DFT results

r²SCAN with HSE06 band edges predicts that substitutional Se on the S site in Pt2RbS3 in #166 (at the chemical potential limit most favorable to the defect) has a formation energy (EF = Eg/2) of 0.06 eV.
r²SCAN with HSE06 band edges predicts that substitutional Si on the B site in Ra2B5O9I in #34 (4c site at fractional coordinates (0.18, 0.3, 0.5), growth optimized for forming this defect) (remark: further charges may be stable) has a formation energy (EF = Eg/2) of 0.09 eV.
r²SCAN with HSE06 band edges predicts that Ba vacancy in Ba2SrSeO6 in Fm-3m (in the growth that favours it most) has a formation energy (EF = Eg/2) of 1.51 eV.
r²SCAN+rVV10 with HSE06 band edges predicts that H in an interstitial position in ZrOTe in #129 (at the chemical potential limit most favorable to the defect) has a formation energy (EF = Eg/2) of 1.30 eV.
r²SCAN+rVV10 with HSE06 band edges predicts that S on Ge's site in GeSiS3 in P21/c (in the growth that favours it most) (remark: further charges may be stable) has a formation energy (EF = Eg/2) of 1.86 eV.
r²SCAN+rVV10 with HSE06 band edges gives substitutional C on the P site in ZnCaBaP2 in #36 (4a site at x = 0, y = 0.16, z = 0.55, growth conditions giving the lowest defect formation energy) a formation energy (EF = Eg/2) of 2.67 eV.
r²SCAN+rVV10 with HSE06 band edges predicts that P on the Hg site in HgNa4P2 in #166 (at the chemical potential limit most favorable to the defect) has a formation energy (EF = Eg/2) of 0.85 eV.
r²SCAN with HSE06 band edges predicts that a S self-interstitial in ordered MgSe0.5S0.5 in #166 (at the chemical potential limit most favorable to the defect) (remark: further charges may be stable) has a formation energy (EF = Eg/2) of 2.17 eV.
r²SCAN with HSE06 band edges gives interstitial H in Cd(HF)(AsF6)2 in P21/c (in the growth that favours it most) a formation energy (EF = Eg/2) of -0.11 eV.
r²SCAN with HSE06 band edges gives a vacancy on the Au sublattice in KAuI4O12 in #5 (Δμ from equilibrium with the host's decomposition products) (remark: further charges may be stable) a formation energy (EF = Eg/2) of 2.59 eV.
r²SCAN with HSE06 band edges predicts that interstitial H in CuAu-ordered GaAlN2 in P-4m2 (in the growth that favours it most) has a formation energy (EF = Eg/2) of 2.00 eV.
r²SCAN with HSE06 band edges gives substitutional Cl on the O site in Pb3GeO5 in #4 (2a site at x = 0.12, y = 0.69, z = 0.89, growth conditions giving the lowest defect formation energy) (remark: further charges may be stable) a formation energy (EF = Eg/2) of 0.91 eV.
r²SCAN+rVV10 with HSE06 band edges gives substitutional Mg on the Sc site in Sc2BaTe4 in #62 (4c site at fractional coordinates (0.06, 0.25, 0.39), growth optimized for forming this defect) a formation energy (EF = Eg/2) of 0.03 eV.
r²SCAN with HSE06 band edges predicts that Ho on Ca's site in Ca2GeO4 in Pnma (site 4c at 0.22 0.25 0.49, in the growth that favours it most) (remark: further charges may be stable) has a formation energy (EF = Eg/2) of -0.69 eV.
r²SCAN with HSE06 band edges gives Mg in an interstitial position in anatase TiO2 (at the chemical potential limit most favorable to the defect) (remark: further charges may be stable) a formation energy (EF = Eg/2) of -2.49 eV.
r²SCAN with HSE06 band edges predicts that Cl on O's site in Ca4Al6O13 in I-43m (site 2a at 0 0 0, in the growth that favours it most) has a formation energy (EF = Eg/2) of -0.42 eV.
r²SCAN with HSE06 band edges gives substitutional Mg on the Y site in YBaKSi2O7 in #14 (at the chemical potential limit most favorable to the defect) (remark: further charges may be stable) a formation energy (EF = Eg/2) of 0.03 eV.
r²SCAN+rVV10 with HSE06 band edges predicts that S on the Ge site in Ge3SeS2 in #11 (Wyckoff position 2e (0.34, 0.25, 0.83), at the chemical potential limit most favorable to the defect) (remark: further charges may be stable) has a formation energy (EF = Eg/2) of 1.23 eV.
r²SCAN with HSE06 band edges gives substitutional S on the F site in trigonal YOF (at the chemical potential limit most favorable to the defect) (remark: further charges may be stable) a formation energy (EF = Eg/2) of 2.52 eV.
r²SCAN+rVV10 with HSE06 band edges predicts that Ag on the Cu site in Al2CuAgTe4 in #121 (at the chemical potential limit most favorable to the defect) has a formation energy (EF = Eg/2) of 0.17 eV.
r²SCAN with HSE06 band edges predicts that Si on Ga's site in AgMg2GaS4 in I-42m (in the growth that favours it most) has a formation energy (EF = Eg/2) of 0.65 eV.
r²SCAN with HSE06 band edges gives an O self-interstitial in reidite (ZrSiO4) in #88 (at the chemical potential limit most favorable to the defect) a formation energy (EF = Eg/2) of 3.85 eV.
r²SCAN+rVV10 with HSE06 band edges gives substitutional Mg on the Sb site in stibnite Sb2S3 (4c site at fractional coordinates (0.03, 0.25, 0.17), growth optimized for forming this defect) a formation energy (EF = Eg/2) of 0.49 eV.
r²SCAN with HSE06 band edges predicts that H in an interstitial position in monoclinic CoAs2 (at the chemical potential limit most favorable to the defect) has a formation energy (EF = Eg/2) of 1.37 eV.
r²SCAN+rVV10 with HSE06 band edges predicts that substitutional Al on the Mg site in ordered MgTe0.5S0.5 in #156 (1b site at fractional coordinates 1/3, 2/3, 0.44, optimal growth conditions for forming this defect) has a formation energy (EF = Eg/2) of -0.35 eV.
r²SCAN with HSE06 band edges predicts that interstitial O in SrSiO3 in P-1 (in the growth that favours it most) has a formation energy (EF = Eg/2) of 2.16 eV.
r²SCAN with HSE06 band edges predicts that substitutional La on the Sr site in Sr2NF in #227 (at the chemical potential limit most favorable to the defect) has a formation energy (EF = Eg/2) of -0.50 eV.
r²SCAN with HSE06 band edges gives a F self-interstitial in YCN2F in #11 (Δμ from equilibrium with the host's decomposition products) (remark: further charges may be stable) a formation energy (EF = Eg/2) of 2.67 eV.
r²SCAN with HSE06 band edges gives a vacancy on the N sublattice in LiSr2CN2Br3 in #227 (at the chemical potential limit most favorable to the defect) a formation energy (EF = Eg/2) of -0.10 eV.
r²SCAN+rVV10 with HSE06 band edges gives Sb vacancy in CuScSb2S5 in Cmc21 (site 4a at 0 0.35 0.78, in the growth that favours it most) (remark: further charges may be stable) a formation energy (EF = Eg/2) of 1.63 eV.
r²SCAN with HSE06 band edges gives a vacancy on the Cd sublattice in ordered Cd0.8Zn0.2S in #160 (3a site at x = 0, y = 0, z = 0.2, growth conditions giving the lowest defect formation energy) (remark: further charges may be stable) a formation energy (EF = Eg/2) of 2.01 eV.
r²SCAN with HSE06 band edges predicts that a vacancy on the Ba sublattice in SnBa2 in #62 (4c site at fractional coordinates (0.02, 0.25, 0.18), growth optimized for forming this defect) has a formation energy (EF = Eg/2) of 1.40 eV.